Crystal & Space group & System & Method & Computed band gap [eV] \\
\hline
Ba2NbN3 & C2/c & (001) surface, 19.7 Å film & r²SCAN & 2.11 \\
ordered Mg₀.₈Hg₀.₂S & #12 & - & HSE06 & 2.92 \\